DFT results

DFT-r2SCAN predicts that Ni2In with Cu on 3 of 16 Ni sites and Pb on 4 of 8 In sites (remark: it fails the test of stability) has a volume change on forming from the elements of -11.6 %, a heat of formation of 0.0698 eV/atom and an energy above competing phases of 0.15 eV/atom.
DFT-r2SCAN gives Ni$_5$Sb$_2$ alloyed with Fe at 6 of 20 Ni positions (remark: it fails the test of stability) a volume change on forming from the elements of -18.2 %, a heat of formation of -0.0348 eV/atom and an energy above competing phases of 0.16 eV/atom.
DFT-r2SCAN predicts that Ni$_{13}$In$_9$ alloyed with Co at 1 of 13 Ni positions has a volume change on forming from the elements of -14.20 %, a heat of formation of -0.1018 eV/atom and an energy above competing phases of 0.0802 eV/atom.
DFT-r2SCAN gives doubly substituted AgIn (Ag → Zn at 2 of 10 Ag sites, In → Bi at 2 of 10 In sites) (remark: it fails the test of stability) a volume change on forming from the elements of -3.52 %, a heat of formation of 0.0432 eV/atom and an energy above competing phases of 0.087 eV/atom.
DFT-r2SCAN gives doubly substituted CuSn (Cu → Pt at 3 of 10 Cu sites, Sn → Zn at 1 of 10 Sn sites) a volume change on forming from the elements of -3.07 %, a heat of formation of -0.2282 eV/atom and an energy above competing phases of 0.0331 eV/atom.
DFT-r2SCAN predicts that Ni$_3$Sn alloyed with Al at 2 of 6 Sn positions has a volume change on forming from the elements of -12.95 %, a heat of formation of -0.2285 eV/atom and an energy above competing phases of 0.0236 eV/atom.
DFT-r2SCAN predicts that doubly substituted Ag$_9$In$_4$ (Ag → Cu at 7 of 36 Ag sites, In → Al at 3 of 16 In sites) has a volume change on forming from the elements of -6.19 %, a heat of formation of -0.0534 eV/atom and an energy above competing phases of 0.035 eV/atom.
DFT-r2SCAN predicts that PdSn$_4$ alloyed with Ni at 2 of 4 Pd positions has a volume change on forming from the elements of -4.66 %, a heat of formation of -0.1757 eV/atom and an energy above competing phases of 0.0073 eV/atom.